Within DFT (PBEsol), rhombohedral zinc silicon nitride (No. 166) (ε_[11-20] = +1%, uniaxial) is found to have a volume of 8.6 Å³/atom.
cubic RuSiV6 (No. 200) was studied in r2SCAN meta-GGA, where its states at the Fermi level equals 0.76 per eV per atom.
Within r²SCAN+rVV10, trigonal La2S2Te (No. 164) is found to have a formation energy of -2.34 eV/atom.
Sr2Rh2Sn (Fdd2) was studied in r2SCAN meta-GGA, where its permittivity at 633 nm (ε1) equals -0.50 and its permittivity at 633 nm (ε2) equals 15.
Within r2SCAN meta-GGA, hexagonal FeSb2Sc6 (No. 189) is found to have a plasma frequency of 1.77 eV, a rms Fermi velocity of 2.04 ×10⁵ m/s, a resistivity times mean free path of 34.7 ×10⁻¹⁶ Ω m², a lowest plasma frequency of 1.69 eV, a highest plasma frequency of 1.93 eV and a resistivity times mean free path along best axis of 29.2 ×10⁻¹⁶ Ω m².
tetragonal CrLaO4Sr (No. 107) was studied in r2SCAN meta-GGA, where its Neel temperature equals 163 K, its mean field temperature equals 394 K, its Curie Weiss temperature equals -404 K, its magnon bandwidth equals 70 meV and its fastest magnon speed equals 29 km/s.
triclinic FeO7S (No. 2) was studied in r²SCAN+rVV10, where its spin polarisation of current equals 100 %.
Within r2SCAN meta-GGA, orthorhombic Ir5LaSi2 (No. 71) is found to have an interband ε2 (0.5 eV) of 60, an interband ε2 (0.75 eV) of 45, an interband ε2 (1 eV) of 33, an interband ε2 (1.25 eV) of 31, an interband ε2 (1.5 eV) of 31 and an interband ε2 (2 eV) of 20.
Within HSE06 hybrid DFT, a Se_P center in orthorhombic P10Zn7 (No. 43) (16b position, fractional coordinates 0.08, 0.25, 0.21) (remark: further charges may be stable) is found to have a transition level above valence band (+1/0) of 2.10 eV and a transition level below conduction band (+1/0) of 0.02 eV.
Within r2SCAN meta-GGA, tetragonal Au3Ge4La2Rh (No. 115) is found to have a reflectance (450 nm) of 49 %, a reflectance (550 nm) of 52 %, a reflectance (633 nm) of 52 % and a reflectance (650 nm) of 53 %.
Within HSE06 hybrid DFT, Se on Si's site next to Sn on Si's site in diamond cubic Si (Fd-3m) is found to have a transition level above valence band (+2/+1) of 0.61 eV, a transition level below conduction band (+2/+1) of 0.54 eV, a transition level above valence band (+1/0) of 0.95 eV and a transition level below conduction band (+1/0) of 0.20 eV.
orthorhombic Cr2O8SnTe (No. 65) was studied in r²SCAN+U, where its Curie Weiss temperature equals -27 K.
Within PBEsol+U, tetragonal AsO4Ru (No. 109) is found to have a largest shear thickness coupling k2 of 0.1 %, a largest clamped film e31f of 0.16 C/m² and a largest harvesting figure of 0.13 GPa.
Within r2SCAN meta-GGA, Ca4Pt (I41/amd) is found to have an elastic constant (C11) of 57.5 GPa, an elastic constant (C12) of 16.4 GPa, an elastic constant (C13) of 18.2 GPa, an elastic constant (C33) of 39.1 GPa, an elastic constant (C44) of 16.1 GPa and an elastic constant (C66) of 13.9 GPa.
Hf5CoZn4 (P4/mmm) was studied in r2SCAN meta-GGA, where its plasma frequency equals 2.47 eV, its rms Fermi velocity equals 2.52 ×10⁵ m/s, its resistivity times mean free path equals 24.3 ×10⁻¹⁶ Ω m², its lowest plasma frequency equals 1.98 eV, its highest plasma frequency equals 2.68 eV and its resistivity times mean free path along best axis equals 21.0 ×10⁻¹⁶ Ω m².
Sr3MgIn2 (P4/mmm) was studied in r2SCAN meta-GGA, where its quadrupole coupling size (In) equals 24.6 MHz and its highest NQR line (In) equals 4.09 MHz.